| crystal | symmetry | functional | mass density [g/cc] | energy above the convex hull of competing phases [meV atom⁻¹] | cohesive energy E$_c$ [eV/atom] | DOS at the Fermi level [per eV per atom] | measured |
|---|---|---|---|---|---|---|---|
| Mo$_3$S$_4$ | Amm2 | r2SCAN meta-GGA | 5.34 | 98 | 4.84 | 0.14 | Mo3S4 (R-3): density = 5.2 g/cm³ (X-ray density from lattice parameters) |